Calculated properties

1. hexagonal close-packed osmium: PBEsol length of lattice vector a 2.730 angstrom, c-axis lattice parameter 4.311 angstrom, theoretical density 22.71 g cm⁻³, average nearest-neighbour interatomic distance 2.670 angstrom [measured: a = 2.74 Å (hexagonal), density = 22.57 g/cm³ (hcp, 293 K)]